Computed values

2-nm TiN containing Cl-doped Σ5(210) grain boundaries by PBE → dissolution energy of Cu 1.88 eV, energy barrier for Cu migration 1.45 eV